First-principles data

MgBeS2 (I-42d) by DD-r²SCANH => difference between the lowest direct and fundamental band gaps (E_dir − Eg) in DD-r2SCANH 0.00 eV
ordered Rb0.5Cs0.5PbAs (C2/m) by r²SCAN (remark: without LO-TO splitting) => maximum zone-center phonon frequency (no LO-TO splitting) 177 cm-1
Y2O2(CO3) (Cmcm) by r²SCAN => volume per atom 12.1 Å^3/atom
amorphous As30S70 by r²SCAN+rVV10 (remark: a learned potential made the glass; this method failed its lab check; its conductivities tend to be low) => thermal conductivity (Allen-Feldman, 300 K) 0.177 W m⁻¹ K⁻¹, heat diffusivity at 300 K 0.129 mm²/s